Ba2 S2 Se2 Si1 (space group P2_1/m) | r²SCAN | unit cell volume: 407.0 Å³ | number of atoms in the cell: 14
Sc2In3AlN6 (space group Pmm2) | PET-MAD-S 1.6 (machine-learned potential) | unit cell volume (Z = 1): 137.6 Å³
Al2 Mg1 Si2 (space group P-3m1) | r²SCAN | unit cell volume: 95.40 Å³ | number of atoms in the cell: 5
ilmenite-type MgGeO3 | GGA-PBEsol | unit cell volume (hexagonal axes, 30 atoms): 294.2 Å³
In2 S1 Se1 (space group P3m1) | PBE+D3(BJ) | unit cell volume: 221.6 Å³ | number of formula units Z: 2
As4 B2 Ga1 In1 (space group Amm2) | GGA-PBEsol | unit cell volume (16 atoms): 303.1 Å³ | volume per atom: 18.94 Å³
N1 Nb1 (space group P6_3mc) | GGA-PBE | unit cell volume: 52.99 Å³ | number of atoms in the cell: 4
Ba3 Ge2 In1 Zn1 (space group C2/c) | PET-MAD-S 1.6 (machine-learned potential) | unit cell volume: 912.7 Å³ | number of atoms in the cell: 28
Ag16 Al15 Bi1 S24 Se8 (space group P1) | HSE | unit cell volume: 1445 Å³ | number of atoms in the cell: 64
As2 Cs1 Te7 V1 (space group C2) | MACE-MPA-0 (machine-learned potential) | unit cell volume: 899.0 Å³ | number of formula units Z: 2 | volume per atom: 40.86 Å³
Al4 Co1 Ti1 (space group R-3m) | PET-OMat-S (machine-learned potential) | unit cell volume (hexagonal axes, Z = 3): 312.6 Å³
Ca1 Te1 (space group P6_3/mmc) | LDA+SOC | unit cell volume: 121.7 Å³ | number of atoms in the cell: 4
Cu2 In1 La1 O4 (space group C2/m) | SevenNet-l3i5 (machine-learned potential) | unit cell volume (Z = 2): 259.7 Å³
Ge1 Lu1 Na1 (space group F-43m) | r²SCAN | unit cell volume (Z = 4): 308.5 Å³
C1 Hf1 V1 (space group Fmmm) | HSE | unit cell volume (24 atoms): 292.1 Å³
Hf2TiInN (space group P4/mmm) | r²SCAN | unit cell volume: 83.35 Å³ | number of atoms in the cell: 5
Al1 Ru5 (space group P-6m2) | rev-vdW-DF2 | unit cell volume (Z = 1): 81.55 Å³
As2 Br1 C1 Cl1 Sr2 (space group Cm) | r²SCAN | unit cell volume (14 atoms): 415.9 Å³ | volume per atom: 29.71 Å³
V4Mn5 (space group I4/mmm) | GGA-PBEsol | unit cell volume: 204.2 Å³ | number of atoms in the cell: 18
Dy1 O4 Pa1 (space group I4_1/amd) | r²SCAN | unit cell volume (24 atoms): 308.4 Å³
NbO-type WN | LAK | unit cell volume: 70.68 Å³ | number of atoms in the cell: 6
Cr1 Ru3 (space group Pmmn) | MACE-MPA-0 (machine-learned potential) | unit cell volume: 108.0 Å³ | number of formula units Z: 2
Al2 Ga3 P5 (space group R3m) | GGA-PBE | unit cell volume (hexagonal axes): 626.6 Å³ | number of formula units Z: 3 | volume per atom: 20.89 Å³
Au1 Ga1 Te2 (space group P3m1) | LDA | unit cell volume (4 atoms): 117.1 Å³
Sillén-type BaBiO2Br (space group Cmcm) | r2SCAN+rVV10 | unit cell volume (Z = 4): 453.6 Å³
face-centered cubic Ag | PBE+D2 | unit cell volume (4 atoms): 69.43 Å³
Te1 Tl2 (space group P-3m1) | MACE-MPA-0 (machine-learned potential) | unit cell volume (3 atoms): 115.6 Å³
NbAu2 (space group P6/mmm) | rVV10 | unit cell volume: 54.21 Å³ | number of formula units Z: 1
Al1 B5 Mn4 (space group Cmcm) | r²SCAN | unit cell volume (Z = 4): 354.4 Å³
Ge1 Pb1 V6 (space group P-6m2) | SevenNet-0 (machine-learned potential) | unit cell volume (8 atoms): 120.0 Å³
Ce3 Te4 (space group I-43d) | MACE-MPA-0 (machine-learned potential) | unit cell volume (28 atoms): 864.7 Å³
Ag1 S4 Sn2 Y1 (space group P2/m) | SevenNet-l3i5 (machine-learned potential) | unit cell volume (8 atoms): 187.2 Å³